Simulation summary

compound; space group; system; method; remark; result
Y4Ti3GeO14; R-3m; point defect F_O, Wyck. 18h, x/a = 0.14, y/b = 0.86, z/c = 0.69, allowed chemical potentials that minimize the defect's E_f; r2SCAN with HSE06 band edges; further charges may be stable; "defect formation energy ΔH_D,q (q = +1, E_F = E_V) -2.73 eV; defect formation energy ΔH_D,q (q = 0, E_F = E_V) 1.04 eV"
BiSiTe3; P-31m; interstitial H, in the growth that favours it most; r2SCAN+rVV10 with HSE06 band edges; -; "defect formation energy ΔH_D,q (q = +1, E_F = E_V) 1.28 eV; defect formation energy ΔH_D,q (q = -1, E_F = E_V) 2.04 eV"
antimony thiophosphate (SbPS4); P-1; point defect V_Sb, 2i site at (0.09, 0.5, 0.32), under the growth conditions most favorable for the defect; r2SCAN+rVV10 with HSE06 band edges; -; "defect formation energy ΔH_D,q (q = +1, E_F = E_V) 0.29 eV; defect formation energy ΔH_D,q (q = 0, E_F = E_V) 1.32 eV; defect formation energy ΔH_D,q (q = -1, E_F = E_V) 1.94 eV; defect formation energy ΔH_D,q (q = -3, E_F = E_V) 5.52 eV"
CuAlTeS; Cc; Mg on Cu's site, in the growth that favours it most; r2SCAN with HSE06 band edges; further charges may be stable; "defect formation energy ΔH_D,q (q = +1, E_F = E_V) -0.17 eV; defect formation energy ΔH_D,q (q = 0, E_F = E_V) 2.01 eV; defect formation energy ΔH_D,q (q = -1, E_F = E_V) 4.04 eV"
MgSO4; Cmcm; Al on Mg's site, in the growth that favours it most; r2SCAN with HSE06 band edges; further charges may be stable; "defect formation energy ΔH_D,q (q = +1, E_F = E_V) -2.10 eV; defect formation energy ΔH_D,q (q = 0, E_F = E_V) 2.71 eV; defect formation energy ΔH_D,q (q = -1, E_F = E_V) 11.48 eV"
Ga8SbAs7; F-43m; point defect As_Sb, optimal growth conditions for forming the defect; r2SCAN with HSE06 band edges; Its formation energy is below zero at every Fermi level, so either the crystal takes up this defect in bulk, or a competing phase that would limit it isn't listed; defect formation energy ΔH_D,q (q = 0, E_F = E_V) -0.36 eV
K4BeP2; R-3m; point defect Cu_Be, optimal growth conditions for forming the defect; r2SCAN+rVV10 with HSE06 band edges; further charges may be stable; "defect formation energy ΔH_D,q (q = +1, E_F = E_V) 0.33 eV; defect formation energy ΔH_D,q (q = 0, E_F = E_V) 0.18 eV; defect formation energy ΔH_D,q (q = -1, E_F = E_V) 1.71 eV"
SrBi6O4(PO4)4; P-1; point defect Sr_Bi, 2i site at (0.44, 0.79, 0.08), under the growth conditions most favorable for the defect; r2SCAN with HSE06 band edges; further charges may be stable; "defect formation energy ΔH_D,q (q = +1, E_F = E_V) 1.15 eV; defect formation energy ΔH_D,q (q = 0, E_F = E_V) 1.60 eV; defect formation energy ΔH_D,q (q = -1, E_F = E_V) 2.44 eV"